Computed values

[r2SCAN+rVV10] tetragonal BaSc2Bi2O (space group P4/mmm): volume of the unit cell = 154.7 Å³, number of atoms in the cell = 6